We ran DFT-PBE on Ga2AsN [R3m] and found that its unit cell volume (hexagonal axes) is 209.2 Å³, its number of formula units Z is 3 and its volume per atom is 17.43 Å³.
When (OF2)(SF6) [P1] is calculated with HSE06+D3, the unit cell volume is 151.4 Å³, the number of formula units Z is 1 and the volume per atom is 15.14 Å³.
When GaAlN2 [P3m1] is calculated with SevenNet-0 (machine-learned potential), the unit cell volume is 44.65 Å³ and the number of formula units Z is 1.
We ran r²SCAN+rVV10 on NiAg8 [I4/mmm] and found that its unit cell volume (Z = 2) is 291.0 Å³ and its volume per atom is 16.17 Å³.
We ran r²SCAN-L on Rb5AgO2S [P4/mmm] and found that its unit cell volume is 283.7 Å³ and its number of formula units Z is 1.
We ran DFT (LDA) on GaSnO2 [R-3m] and found that its unit cell volume (hexagonal axes) is 155.6 Å³, its number of atoms in the cell is 12 and its volume per atom is 12.96 Å³.
We ran rev-vdW-DF2 on Y2HfP3 [I4/mmm] and found that its unit cell volume (12 atoms) is 247.1 Å³.
When Zr3GeO8 [Amm2] is calculated with rigid-ion Morse (force field), the unit cell volume (Z = 2) is 259.4 Å³ and the volume per atom is 10.81 Å³.
When La3O4 [P-3m1] is calculated with DFT-r2SCAN, the unit cell volume is 1369 Å³, the number of atoms in the cell is 77 and the volume per atom is 17.78 Å³.
We ran PET-OMat-S (machine-learned potential) on PtPdCo2Ni2 [Imm2] and found that its unit cell volume is 150.0 Å³ and its number of formula units Z is 2.
When CsGaBr4 (cesium tetrabromogallate) [Pnma] is calculated with r²SCAN+D3(BJ)-ATM, the unit cell volume (24 atoms) is 906.7 Å³ and the volume per atom is 37.78 Å³.
We ran PET-MAD-S 1.6 (machine-learned potential) on ZrTaC2 [P4/mmm] and found that its unit cell volume is 48.08 Å³ and its number of atoms in the cell is 4.
We ran DFT-PBEsol on HfTiSi4 [Amm2] and found that its unit cell volume is 179.0 Å³, its number of formula units Z is 2 and its volume per atom is 14.92 Å³.
When PbTiO3 (lead titanate) [Amm2] is calculated with PET-OMat-S (machine-learned potential), the unit cell volume is 130.5 Å³, the number of formula units Z is 2 and the volume per atom is 13.05 Å³.
We ran DFT-HSE06 on Zn3Mo2O9 [P21/m] and found that its unit cell volume (28 atoms) is 421.1 Å³.
When LaZn [Pm-3m] is calculated with DFT-r2SCAN, the unit cell volume is 52.83 Å³ and the number of atoms in the cell is 2.
When Ca3LaIr [Cmcm] is calculated with DFT-r2SCAN, the unit cell volume is 711.6 Å³, the number of formula units Z is 4 and the volume per atom is 35.58 Å³.
When Na4SiS4 (sodium orthothiosilicate) [P-42_1c] is calculated with DFT-PBE, the unit cell volume (18 atoms) is 413.3 Å³ and the volume per atom is 22.96 Å³.
We ran PET-OMat-S (machine-learned potential) on ZnFeIr2 [Fm-3m] and found that its unit cell volume (16 atoms) is 220.0 Å³.
When Ca3NiMn6O16 [Cm] is calculated with DFT-r2SCAN, the unit cell volume is 585.5 Å³ and the number of formula units Z is 2.
When CuAu2AsSe4 [I-4] is calculated with r²SCAN+rVV10, the unit cell volume (Z = 2) is 379.0 Å³ and the volume per atom is 23.69 Å³.
When TiVCrMn [F-43m] is calculated with DFT-PBEsol, the unit cell volume (Z = 4) is 196.5 Å³.
When Cd2TeSe [P-4m2] is calculated with DFT (LDA), the unit cell volume is 120.8 Å³ and the number of formula units Z is 1.
We ran DFT-PBE on TaV3O8 [Cmmm] and found that its unit cell volume (24 atoms) is 253.6 Å³ and its volume per atom is 10.57 Å³.
When Y2Ag2Sn [P2/m] is calculated with DFT-r2SCAN, the unit cell volume is 118.3 Å³ and the number of formula units Z is 1.
When MoGa [Pm-3m] is calculated with DFT-PBEsol, the unit cell volume (2 atoms) is 29.33 Å³.
We ran r²SCAN+rVV10 on CaSnBr4 [C2/m] and found that its unit cell volume is 397.3 Å³ and its number of formula units Z is 2.
We ran PET-OMat-S (machine-learned potential) on NaLiCl2 [P4/mmm] and found that its unit cell volume is 81.60 Å³ and its number of atoms in the cell is 4.
When TaW2Ag [Fm-3m] is calculated with DFT-PBEsol, the unit cell volume is 261.8 Å³ and the number of atoms in the cell is 16.
When NaPbIn2Br6 [R3] is calculated with r²SCAN+rVV10, the unit cell volume (hexagonal axes, Z = 3) is 1018 Å³ and the volume per atom is 33.92 Å³.
When CdCN2 (cadmium cyanamide) [R-3m] is calculated with vdW-DF, the unit cell volume (hexagonal axes) is 171.0 Å³ and the number of formula units Z is 3.
When AgAuS2 [C2/m] is calculated with vdW-DF3-opt2, the unit cell volume is 161.6 Å³ and the number of atoms in the cell is 8.